DFT results

crystal, space group, method, result
MoW3Pt8, Immm, PBEsol, volume of the conventional unit cell 363.2 Å³; number of formula units Z 2
Ca(HSO₄)₂·2H₂O, No. 2, r2SCAN+rVV10, unit-cell volume 211.7 Å³; number of atoms in the cell 19; volume per atom 11.14 Å³